Simulation summary

When SrMg2As2 [P-3m1, no. 164] (calculated at 300 K) is calculated with r²SCAN+rVV10, the κL is 8.7 W/m·K, the lattice thermal conductivity without isotope scattering is 8.8 W/m·K, the κph with boundary scattering for 100 nm grains is 5.6 W/m·K, the phononic thermal diffusivity is 5.6 mm²/s, the isochoric heat capacity Cv is 1.56 MJ/(m³ K) and the heat-capacity-weighted anharmonic linewidth (% of frequency) is 0.87.
We ran rVV10 on Ti3Se2S4 [C2/m, no. 12] (at 2 gigapascals) and found that its lowest zone-center optical phonon frequency (negative if imaginary) is 106.9 cm⁻¹.
When a Se interstitial in ordered Mg0.5Zn0.5Se [I-42d, no. 122] is calculated with r²SCAN+rVV10 with HSE06 band edges, the charge-state transition level (2+/+) referenced to the VBM is 0.28 eV, the charge-state transition level (2+/+) under the CBM is 2.78 eV, the charge-state transition level (+/0) referenced to the VBM is 0.33 eV, the charge-state transition level (+/0) under the CBM is 2.73 eV, the charge-state transition level (0/-) referenced to the VBM is 2.95 eV and the charge-state transition level (0/-) under the CBM is 0.11 eV.
We ran r²SCAN with HSE06 band edges on an interstitial H atom in B4C [Cm, no. 8] (at the defect's most favorable μ limit) and found that its midgap formation energy is 2.42 eV.
When GaTaW8Se3S15 [P3m1] is calculated with r²SCAN+rVV10, the elongation of the Wulff shape is 1 and the proportion of the equilibrium particle surface occupied by the dominant facet type is 80 %.
When AlP0.0625Sb0.9375/CdS0.4375Se0.5625 on GaSb(110) is calculated with HSE06+SOC, the valence band offset of AlP0.0625Sb0.9375 with respect to CdS0.4375Se0.5625 is 1.327 eV, the computed band gap of AlP0.0625Sb0.9375 is 1.468 eV and the computed band gap of CdS0.4375Se0.5625 is 1.520 eV.
When Mg2BeCd3Se6 [P3m1, no. 156] is calculated with PBEsol, the volume is 25.7 Å3/atom.
When a film of ZrB12 on InAs(001) is calculated with r²SCAN, the γ_int is 1.53 J/m^2.
We ran PBEsol on the (110) ordered LiBr0.5I0.5 surface [I-42d, no. 122] (6.4 Å thick film) and found that its conduction band minimum below the vacuum level is 1.99 eV.
When TiZnGa [P6_3/mmc, no. 194] is calculated with PBEsol, the elastic stiffness coefficient c33 is 203.4 GPa, the elastic stiffness coefficient c44 is 96.29 GPa, the ν (Hill average) is 0.216, the vL (polycrystal) is 5.937 km/s, the polycrystalline shear wave velocity is 3.571 km/s and the elastic Debye temperature θD is 478.9 K.
We ran HSE06 on Ag5BiO5 [C2/m, no. 12] and found that its computed energy gap is 0.00 eV.
When BaBi2 [P2_1/m, no. 11] is calculated with r²SCAN+rVV10, the reflectivity at 450 nm is 51 %, the reflectivity at 550 nm is 49 %, the reflectivity at 633 nm is 48 % and the reflectivity at 650 nm is 48 %.
We ran r²SCAN on the (101) Zr5RuCo4 surface [P4/mmm, no. 123] (9.3 Å thick film) and found that its net magnetization is 0.42 μ_B/atom.
We ran r²SCAN on CuNiAgIn2 [Cm] and found that its computed energy gap is 0.00 eV.
We ran HSE06 on Bi2CoPdO6 [P21/c] and found that its computed energy gap is 1.85 eV.
When ordered Be2ZnSe2.5Te0.5 [P3m1, no. 156] is calculated with PET-OMat-S (machine-learned potential), the lowest zone-center optical phonon frequency (negative if imaginary) is 39.29 cm⁻¹.
We ran r²SCAN+rVV10 on Bi(0001) on Al-ended V2AlC(0001) (211 MAX structure) and found that its work of separation is 0.79 J/m^2, its wetting angle θ is 0 ° and its interface spacing is 2.62 Å.
We ran HSE06 on PbLaBi3Nb2O11Te [C2/m] and found that its computed energy gap is 0.00 eV.
We ran r²SCAN+rVV10 on the (010) Ag2CdSnTe2Se2 surface [Fmm2, no. 42] (Ag2Te2 termination above CdSnSe2 and, on the other side, CdSnSe2 termination above Ag2Te2) and found that its mean surface energy γ is 0.47 J/m^2 and its directionally averaged mean tensile surface stress f is 0.9 N/m.
When La4BiTe3 [Cmmm, no. 65] is calculated with r²SCAN+rVV10, the density of states at the Fermi level with spin-orbit coupling is 0.56 per eV per atom.
When BaCu2AlS4 [I222, no. 23] is calculated with HSE06, the size of the largest magnetic moment inside any copper atomic sphere is 0.28 Bohr magnetons.
We ran rev-vdW-DF2 on MoPt2 [Immm, no. 71] and found that its DOS within ~0.2 eV of EF is 0.633 states/eV per atom and its mean carrier speed at the Fermi energy is 5.179 10⁵ m/s.
We ran PBEsol on Zr6MnSn2 [P-62m, no. 189] and found that its lowest zone-center optical phonon frequency (negative if imaginary) is 71.58 cm⁻¹.
We ran optPBE-vdW on TaNb2VN4 [P3m1] (remark: doubtful: it includes the strain energy of another functional's geometry) and found that its E_f is -1.23 eV per atom.